Simulation summary

| Formula | Space group | Method | Result |
|---|---|---|---|
| CdAlSbSe | R3m | PBEsol | unit cell volume (hexagonal axes) 341.2 Å³; number of formula units Z 3 |
| CoSnF$_{4}$ | P$\bar{1}$ | r2SCAN+U+rVV10 | unit cell volume 169.8 Å³; number of formula units Z 2 |
| rocksalt MgSe | - | LDA | unit cell volume 157.3 Å³; number of formula units Z 4 |
| Co$_{2}$Ag$_{2}$Cu$_{3}$ | I4mm | PBEsol | unit cell volume (14 atoms) 177.6 Å³ |
| ordered W$_{0.5}$Mo$_{0.5}$N | Cm | LDA | unit cell volume 313.4 Å³; number of atoms in the cell 32 |
| Cu$_{2}$In$_{2}$S$_{3}$Se | C2 | PET-MAD-S 1.6+D3(BJ) (machine-learned potential) | unit cell volume (16 atoms) 346.0 Å³ |
| rock-salt RbCl | Fm-3m | RPBE | unit cell volume (8 atoms) 330.6 Å³; volume per atom 41.33 Å³ |
| FeIn5 | I4/mcm | HSE06 | unit cell volume 577.9 Å³; number of atoms in the cell 24; volume per atom 24.08 Å³ |
| PdNiGe$_{2}$ | Pmc2$_{1}$ | MACE-MPA-0 (machine-learned potential) | unit cell volume 120.5 Å³; number of atoms in the cell 8; volume per atom 15.06 Å³ |
| Ta$_{4}$FeP | P4/mcc | SevenNet-l3i5 (machine-learned potential) | unit cell volume (12 atoms) 190.5 Å³; volume per atom 15.88 Å³ |
| Bi$_{5}$SbTe$_{4}$S$_{5}$ | Cm | MACE-MPA-0+D3(BJ) (machine-learned potential) | unit cell volume 879.3 Å³; number of atoms in the cell 30 |
| SrNiAgZn$_{2}$ | Cmcm | HSE06 | unit cell volume 407.2 Å³; number of formula units Z 4 |
| Ca2Al2Te5 | P-3m1 | PBEsol+D3(BJ) | unit cell volume 274.4 Å³; number of atoms in the cell 9 |
| Tl$_{2}$PaUO$_{6}$ | Fm$\bar{3}$m | r2SCAN+U | unit cell volume 660.8 Å³; number of formula units Z 4 |
| Zr$_{3}$Ti$_{3}$CoSe$_{2}$ | P$\bar{6}$2m | r2SCAN | unit cell volume 155.5 Å³; number of formula units Z 1 |
| Sr2LaIn | Fm-3m | PBEsol | unit cell volume (Z = 4) 573.7 Å³ |
| Sb$_{6}$Te$_{5}$Se | P3m1 | LDA | unit cell volume 362.3 Å³; number of atoms in the cell 12 |
| Hf$_{2}$RhPt$_{9}$ | P4/mmm | r2SCAN | unit cell volume 189.1 Å³; number of atoms in the cell 12; volume per atom 15.76 Å³ |
| Ba$_{3}$NbN$_{3}$ | P6$_{3}$/m | r2SCAN+rVV10 | unit cell volume (Z = 2) 339.4 Å³ |
| GaCl$_{3}$ | P$\bar{1}$ | rev-vdW-DF2 | unit cell volume (8 atoms) 228.0 Å³ |
| Mg$_{4}$ZnS$_{4}$Te | I$\bar{4}$ | HSE06 | unit cell volume 478.3 Å³; number of formula units Z 2 |
| Co$_{4}$Mn$_{3}$WP$_{4}$ | Pm | PBE | unit cell volume (Z = 1) 138.9 Å³ |
| ordered In$_{0.2}$Ga$_{0.8}$P | I$\bar{4}$ | MACE-MPA-0 (machine-learned potential) | unit cell volume (20 atoms) 440.1 Å³ |
| rocksalt LiCl | - | PBE | unit cell volume (8 atoms) 136.1 Å³ |
| Mg11Ga18S36 | P1 | HSE06 | unit cell volume (Z = 1) 1532 Å³ |
| Ba$_{3}$BiP | P$\bar{6}$m2 | r2SCANh | unit cell volume 206.1 Å³; number of atoms in the cell 5 |
| Hg$_{2}$Te$_{2}$Se$_{3}$S | Cm | rVV10 | unit cell volume (16 atoms) 449.8 Å³ |
| Fe$_{2}$Co$_{2}$Ni$_{3}$ | Cmmm | PBEsol | unit cell volume (Z = 2) 150.2 Å³ |
| AlB2-type MgB$_{2}$ | P6/mmm | r2SCAN | unit cell volume (Z = 1) 28.62 Å³ |
| AgCd$_{2}$AlS$_{4}$ | I$\bar{4}$2m | r2SCAN | unit cell volume 372.2 Å³; number of formula units Z 2 |
| Cu$_{2}$MgTiS$_{4}$ | P$\bar{4}$2m | r2SCAN | unit cell volume (8 atoms) 177.8 Å³ |
| K4US5 | No. 79 | r2SCAN+rVV10 | unit cell volume 566.8 Å³; number of atoms in the cell 20 |